First-principles data

* NaH [Fm-3m]: revPBE unit-cell volume (Z = 4) 120.6 Å³
* ZnScRbBr6 [P312, trigonal]: MACE-MPA-0 (machine-learned potential) unit-cell volume (9 atoms) 328.1 Å³
* CdPb2S2Te [Cm, monoclinic]: DFT-LDA unit-cell volume 301.5 Å³, number of atoms in the cell 12, volume per atom 25.13 Å³
* Mn2HfMoO8 [Cmmm]: MACE-MPA-0 (machine-learned potential) unit-cell volume 287.0 Å³, number of formula units Z 2
* SiSeO [P3_1, trigonal]: GGA-PBEsol unit-cell volume (9 atoms) 173.8 Å³
* ZrHfCN [R3m, rhombohedral]: SevenNet-l3i5 (machine-learned potential) unit-cell volume (hexagonal axes) 149.2 Å³, number of atoms in the cell 12
* La2AcTaNb2O12 [Cc]: HSEsol unit-cell volume (72 atoms) 969.8 Å³
* GeScSbS4 [I-4m2, tetragonal]: GGA-PBEsol unit-cell volume 298.1 Å³, number of formula units Z 2